## Ba2Al7Sn [P-4m2]
DFT (r2SCAN) results
interband part of Im ε(ω) at a photon energy of 3 eV: 16
interband part of Im ε(ω) at a photon energy of 5 eV: 4.2

## Ag-Zn-Ga compound Ag4Zn2Ga5 [C2/m]
DFT (r2SCAN) results
interband part of Im ε(ω) at a photon energy of 0.5 eV: 138
interband part of Im ε(ω) at a photon energy of 0.75 eV: 98
interband part of Im ε(ω) at a photon energy of 1 eV: 60
interband part of Im ε(ω) at a photon energy of 1.25 eV: 37
interband part of Im ε(ω) at a photon energy of 1.5 eV: 24
interband part of Im ε(ω) at a photon energy of 2 eV: 17

## Sc5Pt4In [P4/mmm]
DFT (r2SCAN) results
interband part of Im ε(ω) at a photon energy of 0.5 eV: 40
interband part of Im ε(ω) at a photon energy of 0.75 eV: 16
interband part of Im ε(ω) at a photon energy of 1 eV: 15
interband part of Im ε(ω) at a photon energy of 1.25 eV: 14
interband part of Im ε(ω) at a photon energy of 1.5 eV: 12
interband part of Im ε(ω) at a photon energy of 2 eV: 8.8

## A15 PbNb3
DFT (r2SCAN) results
interband part of Im ε(ω) at a photon energy of 3 eV: 20
interband part of Im ε(ω) at a photon energy of 5 eV: 9.1

## calcium telluride Ca4Te3 [R-3m]
r2SCAN+rVV10 results
interband part of Im ε(ω) at a photon energy of 0.5 eV: 20
interband part of Im ε(ω) at a photon energy of 0.75 eV: 5.0
interband part of Im ε(ω) at a photon energy of 1 eV: 2.7
interband part of Im ε(ω) at a photon energy of 1.25 eV: 1.8
interband part of Im ε(ω) at a photon energy of 1.5 eV: 1.9
interband part of Im ε(ω) at a photon energy of 2 eV: 2.7

## La2Cu4AlGe3 [P-4m2]
DFT (r2SCAN) results
interband part of Im ε(ω) at a photon energy of 3 eV: 13
interband part of Im ε(ω) at a photon energy of 5 eV: 8.7

## PaCuGe [P-6m2]
DFT (r2SCAN) results
interband part of Im ε(ω) at a photon energy of 3 eV: 10
interband part of Im ε(ω) at a photon energy of 5 eV: 13

## Sr-Zn-Al-Sn compound Sr2Zn4AlSn3 [P-4m2]
DFT (r2SCAN) results
interband part of Im ε(ω) at a photon energy of 0.5 eV: 33
interband part of Im ε(ω) at a photon energy of 0.75 eV: 19
interband part of Im ε(ω) at a photon energy of 1 eV: 13
interband part of Im ε(ω) at a photon energy of 1.25 eV: 10
interband part of Im ε(ω) at a photon energy of 1.5 eV: 14
interband part of Im ε(ω) at a photon energy of 2 eV: 25

## magnesium iridium boride MgIr3B4 [Cmcm]
DFT (r2SCAN) results
interband part of Im ε(ω) at a photon energy of 0.5 eV: 25
interband part of Im ε(ω) at a photon energy of 0.75 eV: 8.5
interband part of Im ε(ω) at a photon energy of 1 eV: 8.7
interband part of Im ε(ω) at a photon energy of 1.25 eV: 8.7
interband part of Im ε(ω) at a photon energy of 1.5 eV: 9.9
interband part of Im ε(ω) at a photon energy of 2 eV: 14

## yttrium nickel antimonide Y2Ni2Sb [P4/mbm]
DFT (r2SCAN) results
interband part of Im ε(ω) at a photon energy of 3 eV: 13
interband part of Im ε(ω) at a photon energy of 5 eV: 7.5

## Ca7Si3N2 [P2/m]
DFT (r2SCAN) results
interband part of Im ε(ω) at a photon energy of 3 eV: 9.0
interband part of Im ε(ω) at a photon energy of 5 eV: 5.8

## La-Ni-Zn-Sn compound LaNiZnSn2 [P4/nmm]
DFT (r2SCAN) results
interband part of Im ε(ω) at a photon energy of 3 eV: 16
interband part of Im ε(ω) at a photon energy of 5 eV: 7.9

## calcium rhodium carbide Ca2RhC2 [P-3m1]
DFT (r2SCAN) results
interband part of Im ε(ω) at a photon energy of 3 eV: 5.0
interband part of Im ε(ω) at a photon energy of 5 eV: 4.3

## Cs-Au-Tl compound Cs2Au2Tl [C2/c]
DFT (r2SCAN) results
interband part of Im ε(ω) at a photon energy of 0.5 eV: 27
interband part of Im ε(ω) at a photon energy of 0.75 eV: 14
interband part of Im ε(ω) at a photon energy of 1 eV: 11
interband part of Im ε(ω) at a photon energy of 1.25 eV: 10
interband part of Im ε(ω) at a photon energy of 1.5 eV: 11
interband part of Im ε(ω) at a photon energy of 2 eV: 12

## Mg-In-Sn compound Mg5In2Sn [I4/mmm]
DFT (r2SCAN) results
interband part of Im ε(ω) at a photon energy of 3 eV: 8.5
interband part of Im ε(ω) at a photon energy of 5 eV: 1.5

## Ba2Zn3Ga5 [P-4m2]
DFT (r2SCAN) results
interband part of Im ε(ω) at a photon energy of 3 eV: 15
interband part of Im ε(ω) at a photon energy of 5 eV: 5.7

## Zr-Mo-Al compound ZrMoAl [Imma]
DFT (r2SCAN) results
interband part of Im ε(ω) at a photon energy of 3 eV: 15
interband part of Im ε(ω) at a photon energy of 5 eV: 7.6

## Ca-Mg-Au-Zn compound Ca2MgAu3Zn4 [P-4m2]
DFT (r2SCAN) results
interband part of Im ε(ω) at a photon energy of 0.5 eV: 91
interband part of Im ε(ω) at a photon energy of 0.75 eV: 50
interband part of Im ε(ω) at a photon energy of 1 eV: 30
interband part of Im ε(ω) at a photon energy of 1.25 eV: 23
interband part of Im ε(ω) at a photon energy of 1.5 eV: 20
interband part of Im ε(ω) at a photon energy of 2 eV: 10

## La2TiPd3Ge4 [P-4m2]
DFT (r2SCAN) results
interband part of Im ε(ω) at a photon energy of 0.5 eV: 37
interband part of Im ε(ω) at a photon energy of 0.75 eV: 31
interband part of Im ε(ω) at a photon energy of 1 eV: 27
interband part of Im ε(ω) at a photon energy of 1.25 eV: 27
interband part of Im ε(ω) at a photon energy of 1.5 eV: 26
interband part of Im ε(ω) at a photon energy of 2 eV: 18

## Ti3WCo2 [P4/mmm]
DFT (r2SCAN) results
interband part of Im ε(ω) at a photon energy of 0.5 eV: 51
interband part of Im ε(ω) at a photon energy of 0.75 eV: 42
interband part of Im ε(ω) at a photon energy of 1 eV: 31
interband part of Im ε(ω) at a photon energy of 1.25 eV: 27
interband part of Im ε(ω) at a photon energy of 1.5 eV: 27
interband part of Im ε(ω) at a photon energy of 2 eV: 22

## Ca-Au-Al compound CaAuAl [P4/nmm]
DFT (r2SCAN) results
interband part of Im ε(ω) at a photon energy of 3 eV: 8.5
interband part of Im ε(ω) at a photon energy of 5 eV: 5.2

## Sc4NbZn5 [P4/mmm]
DFT (r2SCAN) results
interband part of Im ε(ω) at a photon energy of 0.5 eV: 30
interband part of Im ε(ω) at a photon energy of 0.75 eV: 16
interband part of Im ε(ω) at a photon energy of 1 eV: 15
interband part of Im ε(ω) at a photon energy of 1.25 eV: 21
interband part of Im ε(ω) at a photon energy of 1.5 eV: 22
interband part of Im ε(ω) at a photon energy of 2 eV: 18

## Y-Rh-Zn-Ga compound Y2Rh5ZnGa2 [P4/mbm]
DFT (r2SCAN) results
interband part of Im ε(ω) at a photon energy of 0.5 eV: 66
interband part of Im ε(ω) at a photon energy of 0.75 eV: 31
interband part of Im ε(ω) at a photon energy of 1 eV: 17
interband part of Im ε(ω) at a photon energy of 1.25 eV: 24
interband part of Im ε(ω) at a photon energy of 1.5 eV: 27
interband part of Im ε(ω) at a photon energy of 2 eV: 19

## MgGa6Al5 [C2/m]
DFT (r2SCAN) results
interband part of Im ε(ω) at a photon energy of 3 eV: 5.7
interband part of Im ε(ω) at a photon energy of 5 eV: 1.1